{"formula": "triclinic C14H13BrHgI2N4", "sg": "P-1, no. 2", "xc": "r2SCAN+rVV10", "principal component of the electric field gradient at the bromine site [×10²¹ V/m²]": 75.0, "asymmetry parameter of the electric field gradient at Br": 0.08, "Br quadrupolar coupling constant CQ (absolute value) [MHz]": 560, "position of the highest-frequency peak in the bromine NQR spectrum [MHz]": 280}
{"formula": "cubic BiAlY4", "sg": "F-43m, no. 216", "xc": "DFT (r2SCAN)", "principal component of the electric field gradient at the aluminum site [×10²¹ V/m²]": 2.13, "asymmetry parameter of the electric field gradient at Al": 0.00, "Al quadrupolar coupling constant CQ (absolute value) [MHz]": 7.54, "position of the highest-frequency peak in the aluminum NQR spectrum [MHz]": 2.26, "principal component of the electric field gradient at the bismuth site [×10²¹ V/m²]": -27.4, "asymmetry parameter of the electric field gradient at Bi": 0.00}
{"formula": "CsIn3O5", "sg": "Pnma", "xc": "DFT (r2SCAN)", "principal component of the electric field gradient at the cesium site [×10²¹ V/m²]": -9.72, "asymmetry parameter of the electric field gradient at Cs": 0.04, "Cs quadrupolar coupling constant CQ (absolute value) [MHz]": 0.806, "position of the highest-frequency peak in the cesium NQR spectrum [MHz]": 0.173}
{"formula": "monoclinic Sn4SbSeS2", "sg": "P2/m, no. 10", "xc": "r2SCAN+rVV10", "principal component of the electric field gradient at the antimony site [×10²¹ V/m²]": 3.52, "asymmetry parameter of the electric field gradient at Sb": 0.09, "Sb quadrupolar coupling constant CQ (absolute value) [MHz]": 46.3, "position of the highest-frequency peak in the antimony NQR spectrum [MHz]": 13.9, "principal component of the electric field gradient at the selenium site [×10²¹ V/m²]": 3.71, "asymmetry parameter of the electric field gradient at Se": 0.58}
{"formula": "CsAlS3", "sg": "Cc", "xc": "r2SCAN+rVV10", "principal component of the electric field gradient at the cesium site [×10²¹ V/m²]": -3.99, "asymmetry parameter of the electric field gradient at Cs": 0.85, "Cs quadrupolar coupling constant CQ (absolute value) [MHz]": 0.331, "position of the highest-frequency peak in the cesium NQR spectrum [MHz]": 0.065, "principal component of the electric field gradient at the aluminum site [×10²¹ V/m²]": -0.94, "asymmetry parameter of the electric field gradient at Al": 0.77}
{"formula": "orthorhombic ZnRhY", "sg": "Cmcm, no. 63", "xc": "DFT (r2SCAN)", "principal component of the electric field gradient at the yttrium site [×10²¹ V/m²]": 6.07, "asymmetry parameter of the electric field gradient at Y": 0.46, "principal component of the electric field gradient at the rhodium site [×10²¹ V/m²]": 6.44, "asymmetry parameter of the electric field gradient at Rh": 0.95, "principal component of the electric field gradient at the zinc site [×10²¹ V/m²]": 7.99, "asymmetry parameter of the electric field gradient at Zn": 0.29}
{"formula": "CuMgP2O7", "sg": "P21/c", "xc": "r2SCAN+U", "principal component of the electric field gradient at the copper site [×10²¹ V/m²]": -18.4, "asymmetry parameter of the electric field gradient at Cu": 0.41, "Cu quadrupolar coupling constant CQ (absolute value) [MHz]": 97.9, "position of the highest-frequency peak in the copper NQR spectrum [MHz]": 50.3, "principal component of the electric field gradient at the magnesium site [×10²¹ V/m²]": 1.27, "asymmetry parameter of the electric field gradient at Mg": 0.44}
{"formula": "monoclinic CrMo4V8", "sg": "C2/m, no. 12", "xc": "DFT (r2SCAN)", "principal component of the electric field gradient at the chromium site [×10²¹ V/m²]": 0.14, "asymmetry parameter of the electric field gradient at Cr": 0.54, "Cr quadrupolar coupling constant CQ (absolute value) [MHz]": 0.521, "position of the highest-frequency peak in the chromium NQR spectrum [MHz]": 0.273}
{"formula": "orthorhombic CuRbCsF4", "sg": "Cmcm, no. 63", "xc": "r2SCAN+U", "principal component of the electric field gradient at the cesium site [×10²¹ V/m²]": -0.53, "asymmetry parameter of the electric field gradient at Cs": 0.64, "Cs quadrupolar coupling constant CQ (absolute value) [MHz]": 0.044, "position of the highest-frequency peak in the cesium NQR spectrum [MHz]": 0.009, "principal component of the electric field gradient at the rubidium site [×10²¹ V/m²]": 0.94, "asymmetry parameter of the electric field gradient at Rb": 0.08}
{"formula": "La3CuZn3", "sg": "Imm2", "xc": "DFT (r2SCAN)", "principal component of the electric field gradient at the copper site [×10²¹ V/m²]": 7.71, "asymmetry parameter of the electric field gradient at Cu": 0.06, "Cu quadrupolar coupling constant CQ (absolute value) [MHz]": 41.0, "position of the highest-frequency peak in the copper NQR spectrum [MHz]": 20.5}
{"formula": "orthorhombic IrLa5Si2", "sg": "Pnma, no. 62", "xc": "DFT (r2SCAN)", "principal component of the electric field gradient at the silicon site [×10²¹ V/m²]": 1.24, "asymmetry parameter of the electric field gradient at Si": 0.94}
{"formula": "monoclinic RaCo2(PO4)2·H2O", "sg": "C2, no. 5", "xc": "r2SCAN+U", "principal component of the electric field gradient at the hydrogen site [×10²¹ V/m²]": 3.88, "asymmetry parameter of the electric field gradient at H": 0.07, "H quadrupolar coupling constant CQ (absolute value) [MHz]": 0.268, "position of the highest-frequency peak in the hydrogen NQR spectrum [MHz]": 0.206, "principal component of the electric field gradient at the phosphorus site [×10²¹ V/m²]": 1.38, "asymmetry parameter of the electric field gradient at P": 0.85}
{"formula": "hexagonal Al2Rb3H9", "sg": "P6_3/mmc, no. 194", "xc": "DFT (r2SCAN)", "principal component of the electric field gradient at the aluminum site [×10²¹ V/m²]": 1.17, "asymmetry parameter of the electric field gradient at Al": 0.00, "Al quadrupolar coupling constant CQ (absolute value) [MHz]": 4.16, "position of the highest-frequency peak in the aluminum NQR spectrum [MHz]": 1.25}
{"formula": "trigonal V2AcCs3S8", "sg": "P-3m1, no. 164", "xc": "r2SCAN+rVV10", "principal component of the electric field gradient at the actinium site [×10²¹ V/m²]": -10.9, "asymmetry parameter of the electric field gradient at Ac": 0.00, "principal component of the electric field gradient at the vanadium site [×10²¹ V/m²]": -2.69, "asymmetry parameter of the electric field gradient at V": 0.00, "V quadrupolar coupling constant CQ (absolute value) [MHz]": 3.38, "position of the highest-frequency peak in the vanadium NQR spectrum [MHz]": 0.725}
{"formula": "tetragonal SnRh12Ti3", "sg": "P4/mmm, no. 123", "xc": "DFT (r2SCAN)", "principal component of the electric field gradient at the tin site [×10²¹ V/m²]": 3.06, "asymmetry parameter of the electric field gradient at Sn": 0.00}
{"formula": "orthorhombic CaBaGe", "sg": "Pnma, no. 62", "xc": "DFT (r2SCAN)", "principal component of the electric field gradient at the barium site [×10²¹ V/m²]": 7.44, "asymmetry parameter of the electric field gradient at Ba": 0.41, "Ba quadrupolar coupling constant CQ (absolute value) [MHz]": 42.4, "position of the highest-frequency peak in the barium NQR spectrum [MHz]": 21.8, "principal component of the electric field gradient at the calcium site [×10²¹ V/m²]": -0.33, "asymmetry parameter of the electric field gradient at Ca": 0.34}
{"formula": "tetragonal RuFeSrGe2", "sg": "I-4m2, no. 119", "xc": "DFT (r2SCAN)", "principal component of the electric field gradient at the ruthenium site [×10²¹ V/m²]": -0.81, "asymmetry parameter of the electric field gradient at Ru": 0.00, "Ru quadrupolar coupling constant CQ (absolute value) [MHz]": 9.03, "position of the highest-frequency peak in the ruthenium NQR spectrum [MHz]": 2.71, "principal component of the electric field gradient at the germanium site [×10²¹ V/m²]": 7.35, "asymmetry parameter of the electric field gradient at Ge": 0.33}
{"formula": "tetragonal CdAg2SiO4", "sg": "I-4, no. 82", "xc": "DFT (r2SCAN)", "principal component of the electric field gradient at the cadmium site [×10²¹ V/m²]": 19.5, "asymmetry parameter of the electric field gradient at Cd": 0.00, "principal component of the electric field gradient at the silicon site [×10²¹ V/m²]": -0.122, "asymmetry parameter of the electric field gradient at Si": 0.00, "principal component of the electric field gradient at the oxygen site [×10²¹ V/m²]": -3.58, "asymmetry parameter of the electric field gradient at O": 0.77}
{"formula": "monoclinic CdPoI6", "sg": "C2/m, no. 12", "xc": "r2SCAN+rVV10", "principal component of the electric field gradient at the cadmium site [×10²¹ V/m²]": -0.178, "asymmetry parameter of the electric field gradient at Cd": 0.77, "principal component of the electric field gradient at the polonium site [×10²¹ V/m²]": 3.47, "asymmetry parameter of the electric field gradient at Po": 0.01}
{"formula": "rhombohedral YLaGeS", "sg": "R3m, no. 160", "xc": "r2SCAN+rVV10", "principal component of the electric field gradient at the germanium site [×10²¹ V/m²]": -0.25, "asymmetry parameter of the electric field gradient at Ge": 0.00, "Ge quadrupolar coupling constant CQ (absolute value) [MHz]": 1.17, "position of the highest-frequency peak in the germanium NQR spectrum [MHz]": 0.195, "principal component of the electric field gradient at the sulfur site [×10²¹ V/m²]": -1.87, "asymmetry parameter of the electric field gradient at S": 0.00}
{"formula": "rhombohedral ZrIn2HgBr6", "sg": "R3, no. 146", "xc": "r2SCAN+rVV10", "principal component of the electric field gradient at the zirconium site [×10²¹ V/m²]": -0.30, "asymmetry parameter of the electric field gradient at Zr": 0.00, "Zr quadrupolar coupling constant CQ (absolute value) [MHz]": 1.27, "position of the highest-frequency peak in the zirconium NQR spectrum [MHz]": 0.382}
{"formula": "orthorhombic SnNi2Sr", "sg": "Pmma, no. 51", "xc": "DFT (r2SCAN)", "principal component of the electric field gradient at the strontium site [×10²¹ V/m²]": -2.15, "asymmetry parameter of the electric field gradient at Sr": 0.82, "Sr quadrupolar coupling constant CQ (absolute value) [MHz]": 15.9, "position of the highest-frequency peak in the strontium NQR spectrum [MHz]": 2.50, "principal component of the electric field gradient at the tin site [×10²¹ V/m²]": -7.53, "asymmetry parameter of the electric field gradient at Sn": 0.25}
{"formula": "LaYSn6", "sg": "P4/mmm", "xc": "DFT (r2SCAN)", "principal component of the electric field gradient at the lanthanum site [×10²¹ V/m²]": 1.92, "asymmetry parameter of the electric field gradient at La": 0.00, "La quadrupolar coupling constant CQ (absolute value) [MHz]": 9.57, "position of the highest-frequency peak in the lanthanum NQR spectrum [MHz]": 2.05, "principal component of the electric field gradient at the yttrium site [×10²¹ V/m²]": -1.18, "asymmetry parameter of the electric field gradient at Y": 0.00}
{"formula": "Ba2LaPd", "sg": "P4/nmm", "xc": "DFT (r2SCAN)", "principal component of the electric field gradient at the lanthanum site [×10²¹ V/m²]": 6.44, "asymmetry parameter of the electric field gradient at La": 0.00, "La quadrupolar coupling constant CQ (absolute value) [MHz]": 32.1, "position of the highest-frequency peak in the lanthanum NQR spectrum [MHz]": 6.87}